Calculated properties

SnInCuSiN$_{4}$ (P2$_{1}$/c) | r²SCAN+rVV10 | volume of the conventional unit cell 396.2 Å³ | number of formula units Z 4
Sr-gehlenite (Al$_{2}$Sr$_{2}$SiO$_{7}$) (P$\bar{4}$2$_{1}$m) | DFT-r2SCAN | conventional cell volume 322.1 Å³ | number of formula units Z 2
In$_{6}$Y$_{11}$Ge$_{4}$ (I4/mmm) | DFT-r2SCAN | cell volume 2160 Å³ | number of atoms in the cell 84
SnPb$_{2}$STe$_{2}$ (Imm2) | DFT-r2SCAN | unit cell volume 378.6 Å³ | number of formula units Z 2 | volume per atom 31.55 Å³
rutile IrO$_{2}$ | SevenNet-0 (machine-learned potential) | volume of the conventional unit cell (6 atoms) 65.98 Å³
HgAg$_{2}$GeTe$_{3}$Se (Cm) | r²SCAN+rVV10 | unit cell volume 478.6 Å³ | number of formula units Z 2
Cu$_{3}$Ta (Pm$\bar{3}$m) | rVV10 | unit-cell volume (4 atoms) 56.44 Å³
Fr2MoAgI6 (Fm-3m) | DFT-PBEsol | volume of the unit cell (Z = 4) 1522 Å³
Ni$_{4}$Co$_{3}$Fe$_{3}$ (P3m1) | DFT-r2SCAN | cell volume 110.1 Å³ | number of formula units Z 1
Ag$_{3}$SeH (Pm$\bar{3}$m) | PET-MAD-S 1.6 (machine-learned potential) | unit-cell volume (Z = 1) 78.19 Å³
RhO$_{2}$F$_{6}$ (P$\bar{1}$) | rVV10 | cell volume V 121.0 Å³ | number of formula units Z 1
ZnCdSeTe (R3m) | DFT-PBEsol | unit cell volume (hexagonal axes) 270.4 Å³ | number of atoms in the cell 12 | volume per atom 22.54 Å³
Be$_{4}$Pb$_{2}$O$_{7}$ (P6$_{3}$mc) | DFT-r2SCAN | cell volume V 253.0 Å³ | number of formula units Z 2
Sr (Im-3m) | DFT-r2SCAN | cell volume (2 atoms) 111.1 Å³
HgBaNa$_{2}$P$_{2}$ (Pmc2$_{1}$) | r²SCAN+rVV10 | volume of the unit cell 303.2 Å³ | number of atoms in the cell 12
MgGeO$_{3}$ (C2/m) | DFT-PBE | cell volume (20 atoms) 218.2 Å³